DFT results

r²SCAN gives cubic PbCa3 (space group Pm-3m) a mean atomic volume of 32.0 A^3/atom.
r²SCAN gives CaIr2In7 (space group I4/mmm) a spectral bandwidth of optical hyperbolicity of 0.00 eV, a CIELAB chroma of 9, a lightness in CIE L*a*b* colour space of 83, an a* value of -2, a b* of 9 and a minimum plasma energy over polarizations of 5.34 eV.
PBEsol+DMFT at 600 K with a fixed double counting predicts that FeBe5 (space group F-43m) (double counting: fixed, kelvin: 600) has a proportion of states on the magnetic ions at the poorer edge of the DMFT band gap, defined as 0 if the gap is absent or set by a broad band of 0.0 %.
WC predicts that InGaN2 (space group P-4m2) (remark: doubtful: it includes the strain energy of another functional's geometry) has a formation energy of -0.20 eV/atom.